First-principles data

r2SCAN+U gives Sr3FeRhO7 (space group I4mm) a maximum sphere-projected spin moment of 3.63 μ_B.

r2SCAN+rVV10 predicts that La4MnSe7 (space group Cm) has a maximum sphere-projected spin moment of 4.43 μ_B.

r2SCAN+U predicts that UV3O10 (space group P-1) has a maximum sphere-projected spin moment of 0.70 μ_B.

r2SCAN gives CrMn2SnN (space group P4/mmm) a maximum sphere-projected spin moment of 3.33 μ_B.

r2SCAN+U gives CaYV2O6 (space group Pc) a maximum sphere-projected spin moment of 1.40 μ_B, an average spin splitting in the highest 1 eV of occupied states of 0.047 eV, an avg. spin splitting (CBM to CBM + 1 eV) of 0.030 eV and an energy by which the best altermagnetic configuration is favored over the best non-altermagnetic one of 7.3 meV per magnetic atom.

r2SCAN+rVV10 predicts that NbMoSe4 (space group P-6m2) has a maximum sphere-projected spin moment of 0.47 μ_B.

r2SCAN predicts that Sc2Cr3Si4 (space group P41212) has a maximum sphere-projected spin moment of 2.23 μ_B, an average spin splitting in the highest 1 eV of occupied states of 0.026 eV, an avg. spin splitting (CBM to CBM + 1 eV) of 0.027 eV and a highest degree of spin polarisation of an electric current of 34 %.

r2SCAN gives Zr4Co2In4Sn (space group P2/m) a maximum sphere-projected spin moment of 1.24 μ_B.

r2SCAN predicts that Cd2MnS3 (space group Cm) has a maximum sphere-projected spin moment of 4.22 μ_B.

r2SCAN predicts that MnIr2 (space group Cm) has a maximum sphere-projected spin moment of 3.69 μ_B.

r2SCAN+U predicts that BiVO3 (space group P21/c) has a maximum sphere-projected spin moment of 1.54 μ_B, an average spin splitting in the highest 1 eV of occupied states of 0.044 eV and an avg. spin splitting (CBM to CBM + 1 eV) of 0.016 eV.

r2SCAN predicts that Yb3Al5O12 (space group Ia-3d) has a maximum sphere-projected spin moment of 0.92 μ_B and an energy by which the best altermagnetic configuration is favored over the best non-altermagnetic one of -0.3 meV per magnetic atom.

r2SCAN predicts that Fe4BiAs12 (space group Im-3) has a maximum sphere-projected spin moment of 1.35 μ_B and an energy by which the best altermagnetic configuration is favored over the best non-altermagnetic one of -9.1 meV per magnetic atom.

r2SCAN predicts that LuTi2Ga4 (space group I4/mmm) has a maximum sphere-projected spin moment of 0.71 μ_B.

r2SCAN gives GdGa6 (space group P4/nbm) a maximum sphere-projected spin moment of 7.12 μ_B.

r2SCAN+rVV10 predicts that Rb2Li2PuTe4 (space group C2/m) has a maximum sphere-projected spin moment of 4.57 μ_B.

r2SCAN+rVV10 gives RbUSe2F (space group P21/m) a maximum sphere-projected spin moment of 1.61 μ_B.

r2SCAN+U predicts that MnTaO3F (space group P-1) has a maximum sphere-projected spin moment of 4.09 μ_B.

r2SCAN predicts that V3InC (space group Cmcm) has a maximum sphere-projected spin moment of 0.68 μ_B.

r2SCAN predicts that RbKAgF6 (space group Cm) has a maximum sphere-projected spin moment of 0.37 μ_B.

r2SCAN+U predicts that Mn3O2(BO3) (space group Pbam) has a maximum sphere-projected spin moment of 4.21 μ_B and an energy by which the best altermagnetic configuration is favored over the best non-altermagnetic one of -32 meV per magnetic atom.

r2SCAN predicts that LaTiSi (space group P4/nmm) has a maximum sphere-projected spin moment of 0.82 μ_B.

r2SCAN+U predicts that CuMg2WO6 (space group P1) has a maximum sphere-projected spin moment of 0.68 μ_B.

r2SCAN+U gives K3MgNi2F9 (space group P-3m1) a maximum sphere-projected spin moment of 1.75 μ_B.